According to r²SCAN+rVV10, Ru$_{3}$(CO)$_{6}$Cl$_{6}$·8H$_{2}$O [P-1] has a 4d-projected electron count per Ru site in the occupied bands of 6.8, a normalized first moment of the occupied Ru 4d projected density of states about the VBM of -4.21 eV, a 1s-projected electron count per H site in the occupied bands of 0.4, a normalized first moment of the occupied H 1s projected density of states about the VBM of -9.95 eV, a 2p-projected electron count per C site in the occupied bands of 2.0 and a normalized first moment of the occupied C 2p projected density of states about the VBM of -8.68 eV.